DFT results

formula  symmetry  system  theory  remark  result
HfVAu4  P4/mmm  (101) facet, 9.6 Å film  PBEsol  -  electron work function 4.95 eV
Sr2Rh4AgSb3  P-4m2  -  r2SCAN  -  ρλ product along the least favorable axis 24.8 ×10⁻¹⁶ Ω m²
ZrTe5  Cmcm  conduction-band electrons  r2SCAN+SOC  The undoped crystal's own electrons and holes change the coefficient by 10 μV/K or more up to 10¹⁹ per cm³ at 300 K, up to 10²⁰ at 600 K and up to 10²⁰ at 900 K, and the second set's often at heavier doping and lower temperature too. Those values hang on the gap, and on giving electrons and holes the same relaxation time. r2SCAN usually makes a gap too narrow. HSE06 gives these bands a gap of 0.07 eV  peak thermoelectric power factor per relaxation time at 600 K 130 ×10¹⁰ W/(m K² s); peak thermoelectric power factor per relaxation time at 900 K 150 ×10¹⁰ W/(m K² s)
Rh3Ni2  R-3m  -  optPBE-vdW  -  atomic volume 13.1 A^3/atom
ScHf3Ir12  P4/mmm  -  r2SCAN  -  Re(ε) at 633 nm -0.33; imaginary dielectric function ε2(633 nm) 24
CaRuO4  P-1  (-111) facet  r2SCAN  -  surface energy γ 0.57 J/m²
Mg14NbSn  Amm2  -  r2SCAN  -  heat of formation 0.03 eV atom⁻¹
Gd3Ir  Pnma  -  r2SCAN  -  average partial charge on gadolinium by Bader partitioning 0.86 e; average partial charge on iridium by Bader partitioning -2.58 e